Simulation summary

compound; symmetry; theory; result
Ni2HfSi; P63/mmc; r2SCAN; "spontaneous magnetization 0.034 T; spin polarisation at the Fermi level 15 %"
V4Mo2Cr3; P-3m1; r2SCAN; "spontaneous magnetization 0.045 T; spin polarisation at the Fermi level -20 %"
PuGeF7; P21; r2SCAN; spontaneous magnetization 0.45 T
Mg5TiAu6; Immm; r2SCAN; "spontaneous magnetization 0.026 T; spin polarisation at the Fermi level 7 %"
Sr2ScIrO6; C2/m; r2SCAN; "spontaneous magnetization 0.18 T; spin polarisation at the Fermi level -100 %"
Sc6CoP2; P-62m; r2SCAN; "spontaneous magnetization 0.25 T; spin polarisation at the Fermi level 49 %"
CsRb2PuI8; P2/m; r2SCAN+U; "spontaneous magnetization 0.006 T; spin polarisation at the Fermi level 74 %"
CrFeAs2; Pnnm; r2SCAN; "spontaneous magnetization 1.01 T; spin polarisation at the Fermi level -54 %"
Cs2NpSe4; I4/mmm; r2SCAN+rVV10; "spontaneous magnetization 0.045 T; spin polarisation at the Fermi level 100 %"
La10Sn3Te3; P-62m; r2SCAN; "spontaneous magnetization 0.070 T; spin polarisation at the Fermi level 9 %"
ZrFeCo2; R-3m; r2SCAN; "spontaneous magnetization 0.96 T; spin polarisation at the Fermi level -43 %"
Ca2NiSbO6; P-1; r2SCAN+U; spontaneous magnetization 0.10 T